Computed values

[r²SCAN+U] monoclinic F3Li7O6V2 (No. 12): cell volume V = 602.6 Å³, number of atoms in the cell = 72
[HSE06] orthorhombic Mo-Ni compound MoNi3 (No. 59): cell volume V (Z = 2) = 91.42 Å³, volume per atom = 11.43 Å³
[r²SCAN] monoclinic LaO5SiSm (No. 14): cell volume V (32 atoms) = 453.1 Å³
[PBEsol] hexagonal yttrium iridium phosphide YIrP (No. 187): cell volume V (Z = 1) = 55.15 Å³
[MS0] ScAuO (P4/nmm): cell volume V (Z = 2) = 93.82 Å³, volume per atom = 15.64 Å³
[SevenNet-0 (machine-learned potential)] YCuAl (P-62m): cell volume V (Z = 3) = 172.6 Å³, volume per atom = 19.17 Å³
[r²SCAN+rVV10] triclinic MgSO3·5H2O (No. 1): cell volume V (Z = 1) = 173.2 Å³
[PBEsol] orthorhombic strontium hafnate (No. 63): cell volume V = 540.4 Å³, number of formula units Z = 8, volume per atom = 13.51 Å³
[r²SCAN] orthorhombic Sc-Pt-Al compound Sc3Pt2Al (No. 71): cell volume V = 226.9 Å³, number of formula units Z = 2, volume per atom = 18.91 Å³
[r²SCAN] tetragonal calcium zirconium vanadium oxide CaZrV2O8 (No. 119): cell volume V = 301.9 Å³, number of atoms in the cell = 24, volume per atom = 12.58 Å³
[r²SCAN] monoclinic copper silver phosphide CuAgP4 (No. 4): cell volume V (Z = 2) = 208.7 Å³
[r²SCAN+D3(BJ)] orthorhombic niobium(V) oxide (No. 59): cell volume V = 195.1 Å³, number of formula units Z = 2
[rigid-ion Morse (force field)] BaSrZr2O6 (R3m) (remark: doubtful): cell volume V (hexagonal axes) = 437.6 Å³, number of formula units Z = 3
[SevenNet-l3i5 (machine-learned potential)] TiRu2Ni3Al4 (P4mm): cell volume V = 130.1 Å³, number of formula units Z = 1
[r²SCAN+rVV10] orthorhombic CO4Zn2 (No. 63): cell volume V = 290.6 Å³, number of atoms in the cell = 28
[PET-OMAD-S (machine-learned potential)] cubic tin cobalt germanide SnCoGe (No. 216): cell volume V (Z = 4) = 201.3 Å³
[MACE-MPA-0 (machine-learned potential)] hexagonal K-Co-Zn compound KCo2Zn9 (No. 191): cell volume V = 217.7 Å³, number of formula units Z = 1
[r²SCAN+U] monoclinic lithium manganese oxide LiMn4O8 (No. 6): cell volume V = 129.6 Å³, number of atoms in the cell = 13
[PET-OMat-S (machine-learned potential)] trigonal lithium copper hydride LiCu2H6 (No. 150): cell volume V = 63.81 Å³, number of formula units Z = 1, volume per atom = 7.090 Å³
[r²SCAN] Ag5BrI4 (I4/mmm): cell volume V = 558.0 Å³, number of atoms in the cell = 20, volume per atom = 27.90 Å³
[PBEsol] tetragonal CuHgNaSnTe4 (No. 82): cell volume V (16 atoms) = 529.5 Å³, volume per atom = 33.10 Å³
[r²SCAN] tetragonal Zr-Cu-Ga compound Zr4CuGa (No. 124): cell volume V (12 atoms) = 237.8 Å³, volume per atom = 19.82 Å³
[PBE] cubic erbium nickel boride Er2Ni21B6 (No. 225): cell volume V (116 atoms) = 1203 Å³
[r²SCAN+rVV10] triclinic F5OSrV (No. 1): cell volume V = 97.76 Å³, number of formula units Z = 1
[MACE-MPA-0 (machine-learned potential)] orthorhombic barium calcium titanium oxide BaCaTi2O6 (No. 25) (remark: doubtful: it relaxed to a cell whose proportions differ from the given one's by over 8%): cell volume V (10 atoms) = 131.6 Å³, volume per atom = 13.16 Å³
[MACE-MPA-0 (machine-learned potential)] tetragonal Cl2EuO2Zr (No. 99): cell volume V (6 atoms) = 108.3 Å³
[r²SCAN] tetragonal barium strontium boride Ba3SrB24 (No. 123): cell volume V = 306.6 Å³, number of formula units Z = 1
[PBE] AgBi2S3Cl (P21/m): cell volume V (Z = 2) = 338.1 Å³, volume per atom = 24.15 Å³
[PBE] tetragonal C2Hf3N2Zr (No. 99): cell volume V (8 atoms) = 97.96 Å³
[r²SCAN] cubic silver gallium telluride (No. 216): cell volume V (Z = 16) = 2000 Å³
[r²SCAN] rhombohedral Ba-Ni-Ga compound BaNiGa2 (No. 166): cell volume V (hexagonal axes, 12 atoms) = 271.7 Å³
[MACE-MPA-0 (machine-learned potential)] AuSn4 (I41/a): cell volume V (Z = 4) = 533.0 Å³